DFT results

CsClF6 (space group R-3m), uniaxial [11-20] strain of -1% by DFT-PBEsol (remark: doubtful: two programs disagree under PBEsol) -> average volume per atom 18.3 Å3/atom